Computed values

formula  symmetry  system  method  orientationally averaged electronic relative permittivity ε_r,∞  long-wavelength index of refraction (isotropic average)  birefringence Δn (n_e − n_o)
NaTaO3  R3c  -  PBEsol  5.276  2.297  0.016
B1 CaS  -  at 1 GPa  PBEsol  5.252  2.292  0.000